Computed values

## Sc3Ir2PdAl3 (space group P-62m)
r2SCAN results
second-order elastic constant C11: 158 GPa
second-order elastic constant C12: 132 GPa
second-order elastic constant C13: 125 GPa
second-order elastic constant C33: 155 GPa
second-order elastic constant C44: 60.8 GPa

## tetragonal Ta-Fe-Ni compound TaFe₂Ni₉ (space group P4/mmm)
r2SCAN results
second-order elastic constant C11: 318 GPa
second-order elastic constant C12: 173 GPa
second-order elastic constant C13: 174 GPa
second-order elastic constant C33: 312 GPa
second-order elastic constant C44: 147 GPa
second-order elastic constant C66: 139 GPa

## cubic ordered Mo₃Ge₀.₅Si₀.₅ (space group Pm3̄)
r2SCAN results
second-order elastic constant C11: 481 GPa
second-order elastic constant C12: 148 GPa
second-order elastic constant C44: 117 GPa

## ZrTi3C2S2 (space group P3m1)
r2SCAN results
second-order elastic constant C11: 339 GPa
second-order elastic constant C12: 90.2 GPa
second-order elastic constant C13: 105 GPa
second-order elastic constant C33: 364 GPa
second-order elastic constant C44: 155 GPa
second-order elastic constant C14: -6.3 GPa

## tetragonal hafnium tin antimonide HfSnSb (space group P4/nmm)
r2SCAN results
second-order elastic constant C11: 164 GPa
second-order elastic constant C12: 77.9 GPa
second-order elastic constant C13: 48.1 GPa
second-order elastic constant C33: 192 GPa
second-order elastic constant C44: 39.4 GPa
second-order elastic constant C66: 96.7 GPa

## monoclinic calcium iron nickel carbide Ca₄FeNi₂C₅ (space group C2/m)
r2SCAN results
second-order elastic constant C44: 32.6 GPa
second-order elastic constant C55: 74.1 GPa
second-order elastic constant C66: 16.6 GPa
second-order elastic constant C15: -22.0 GPa
second-order elastic constant C25: 2.6 GPa
second-order elastic constant C35: -19.7 GPa

## monoclinic Fe₂P₅O₁₅ (space group Pc)
r2SCAN+U results
second-order elastic constant C46: 15.5 GPa

## trigonal PdTeSe (space group P3m1)
r2SCAN+rVV10 results
second-order elastic constant C11: 131 GPa
second-order elastic constant C12: 57.7 GPa
second-order elastic constant C13: 45.1 GPa
second-order elastic constant C33: 77.3 GPa
second-order elastic constant C44: 18.0 GPa
second-order elastic constant C14: -7.9 GPa

## orthorhombic La-Ru-Zn compound La₆RuZn₅ (space group Immm)
r2SCAN results
second-order elastic constant C11: 89.1 GPa
second-order elastic constant C12: 40.7 GPa
second-order elastic constant C13: 32.5 GPa
second-order elastic constant C22: 77.6 GPa
second-order elastic constant C23: 43.0 GPa
second-order elastic constant C33: 93.0 GPa

## TaO2Cl (space group Cmcm)
r2SCAN+rVV10 results
second-order elastic constant C11: 431 GPa
second-order elastic constant C12: 8.0 GPa
second-order elastic constant C13: 45.8 GPa
second-order elastic constant C22: 37.8 GPa
second-order elastic constant C23: 23.5 GPa
second-order elastic constant C33: 271 GPa

## monoclinic Sr-Ru-Ga compound Sr₂RuGa₂ (space group C2/m)
r2SCAN results
second-order elastic constant C44: 24.5 GPa
second-order elastic constant C55: 18.2 GPa
second-order elastic constant C66: 26.0 GPa
second-order elastic constant C15: -3.3 GPa
second-order elastic constant C25: 4.1 GPa
second-order elastic constant C35: -0.2 GPa

## triclinic lanthanum cobalt chromium oxide La₄Co₃CrO₁₂ (space group P1̄)
r2SCAN+U results
second-order elastic constant C45: 1.4 GPa
second-order elastic constant C46: 0.6 GPa
second-order elastic constant C56: 0.7 GPa

## Sr2TbCu2GaO7 (space group Ima2)
r2SCAN results
second-order elastic constant C11: 187 GPa
second-order elastic constant C12: 76.2 GPa
second-order elastic constant C13: 70.4 GPa
second-order elastic constant C22: 239 GPa
second-order elastic constant C23: 88.6 GPa
second-order elastic constant C33: 264 GPa

## orthorhombic Mg-Ni-Ag compound Mg₆NiAg₅ (space group Immm)
r2SCAN results
second-order elastic constant C11: 134 GPa
second-order elastic constant C12: 63.7 GPa
second-order elastic constant C13: 24.7 GPa
second-order elastic constant C22: 92.3 GPa
second-order elastic constant C23: 65.5 GPa
second-order elastic constant C33: 131 GPa

## orthorhombic Ca-Sc-Sn compound CaScSn₂ (space group Amm2)
r2SCAN results
second-order elastic constant C11: 104 GPa
second-order elastic constant C12: 44.2 GPa
second-order elastic constant C13: 24.4 GPa
second-order elastic constant C22: 97.0 GPa
second-order elastic constant C23: 28.4 GPa
second-order elastic constant C33: 108 GPa

## monoclinic AgAsS₂ (space group C2/c)
r2SCAN results
second-order elastic constant C11: 77.5 GPa
second-order elastic constant C12: 33.6 GPa
second-order elastic constant C13: 38.3 GPa
second-order elastic constant C22: 57.1 GPa
second-order elastic constant C23: 20.3 GPa
second-order elastic constant C33: 99.2 GPa

## orthorhombic Nb-Mn-Co compound NbMnCo (space group Imma)
r2SCAN results
second-order elastic constant C11: 284 GPa
second-order elastic constant C12: 76.8 GPa
second-order elastic constant C13: 140 GPa
second-order elastic constant C22: 359 GPa
second-order elastic constant C23: 99.5 GPa
second-order elastic constant C33: 337 GPa

## monoclinic Sr-Rh-Zn compound Sr₂RhZn₂ (space group C2/m)
r2SCAN results
second-order elastic constant C46: 2.8 GPa

## tetragonal Hf-V-Ir compound Hf₄VIr₃ (space group I4/mmm)
r2SCAN results
second-order elastic constant C11: 286 GPa
second-order elastic constant C12: 127 GPa
second-order elastic constant C13: 149 GPa
second-order elastic constant C33: 291 GPa
second-order elastic constant C44: 77.0 GPa
second-order elastic constant C66: 39.5 GPa

## triclinic C₂₆H₃₂Cd₂N₆O₁₂ (space group P1̄)
r2SCAN+rVV10 results
second-order elastic constant C44: 14.5 GPa
second-order elastic constant C55: 5.7 GPa
second-order elastic constant C66: 11.8 GPa
second-order elastic constant C14: -0.3 GPa
second-order elastic constant C15: -0.3 GPa
second-order elastic constant C16: -1.4 GPa

## NiAs-type TiSe
r2SCAN results
second-order elastic constant C11: 129 GPa
second-order elastic constant C12: 22.1 GPa
second-order elastic constant C13: 63.3 GPa
second-order elastic constant C33: 217 GPa
second-order elastic constant C44: 105 GPa

## triclinic Ni(UO₂)₂(PO₄)₂·12H₂O (space group P1̄)
r2SCAN+U+rVV10 results
second-order elastic constant C45: 0.7 GPa
second-order elastic constant C46: -1.7 GPa
second-order elastic constant C56: 0.7 GPa

## cubic holmium platinum antimonide HoPtSb (space group F4̄3m)
r2SCAN results
second-order elastic constant C11: 182 GPa
second-order elastic constant C12: 76.6 GPa
second-order elastic constant C44: 56.7 GPa

## Li6NBr3 (space group Ibca)
r2SCAN results
second-order elastic constant C11: 38.8 GPa
second-order elastic constant C12: 18.4 GPa
second-order elastic constant C13: 18.5 GPa
second-order elastic constant C22: 40.0 GPa
second-order elastic constant C23: 18.6 GPa
second-order elastic constant C33: 40.2 GPa

## rhombohedral Sc-Ni-Rh compound Sc₂NiRh₃ (space group R3̄m)
r2SCAN results
second-order elastic constant C11: 301 GPa
second-order elastic constant C12: 132 GPa
second-order elastic constant C13: 115 GPa
second-order elastic constant C33: 304 GPa
second-order elastic constant C44: 60.5 GPa
second-order elastic constant C14: 16.2 GPa

## SiSe (space group Imma)
r2SCAN+rVV10 results
remark: elastically unstable
second-order elastic constant C44: -5.6 GPa
second-order elastic constant C55: 13.4 GPa
second-order elastic constant C66: 8.5 GPa

## monoclinic C₆H₂N₆O₂ (space group P2₁/c)
r2SCAN+rVV10 results
second-order elastic constant C44: 19.3 GPa
second-order elastic constant C55: 10.4 GPa
second-order elastic constant C66: 32.4 GPa
second-order elastic constant C15: 9.2 GPa
second-order elastic constant C25: -1.8 GPa
second-order elastic constant C35: 4.9 GPa

## monoclinic Ti-Ni-Ir compound TiNi₄Ir (space group C2/m)
r2SCAN results
second-order elastic constant C46: -43.0 GPa

## triclinic magnesium iron oxide Mg₁₀FeO₁₁ (space group P1̄)
r2SCAN+U results
second-order elastic constant C45: -4.8 GPa
second-order elastic constant C46: -8.2 GPa
second-order elastic constant C56: -5.8 GPa

## VFe2Pd6 (space group Fmmm)
r2SCAN results
second-order elastic constant C11: 213 GPa
second-order elastic constant C12: 161 GPa
second-order elastic constant C13: 129 GPa
second-order elastic constant C22: 234 GPa
second-order elastic constant C23: 159 GPa
second-order elastic constant C33: 211 GPa

## BiGa2AlSe6 (space group C2/c)
r2SCAN+rVV10 results
second-order elastic constant C46: -1.0 GPa

## Pd5Au2Al (space group I4/mmm)
r2SCAN results
second-order elastic constant C11: 202 GPa
second-order elastic constant C12: 156 GPa
second-order elastic constant C13: 165 GPa
second-order elastic constant C33: 202 GPa
second-order elastic constant C44: 77.5 GPa
second-order elastic constant C66: 52.4 GPa